YPt2Ga (P63/mmc), (10-10) surface, 11.3 Å film
functional: GGA-PBEsol
surface energy per unit area: 1.92 J/m²

orthorhombic Sc2SbS (Pnma), (001)-oriented surface, 13.1 Å film
functional: r²SCAN
surface energy per unit area: 1.47 J/m²